DFT results

## Pu₇AsCl₁₂ (R3̄)
r²SCAN+U results
bare plasma frequency ωpl: 0.23 eV
RMS Fermi velocity: 0.52 ×10⁵ m/s
ρ0 × λ: 531 ×10⁻¹⁶ Ω m²
plasma frequency along the direction where it is lowest: 0.22 eV
highest plasma frequency ωp in any direction: 0.24 eV
figure of merit ρλ along the optimal transport axis: 456 ×10⁻¹⁶ Ω m²